Computed values

Q: What does r2SCAN give for ordered Cs₀.₂₅Rb₀.₇₅F in Pm3̄m?
A: The unit-cell volume (8 atoms) is 190.0 Å³.